Calculated properties

| Crystal | Symmetry | Method | CBM effective mass [m_0] |
|---|---|---|---|
| silver lead tin fluoride Ag₂PbSnF₈ | P2/m | r²SCAN | 0.95 |
| In₃GaAl₂Sb₅P | Cm | r²SCAN | 0.06 |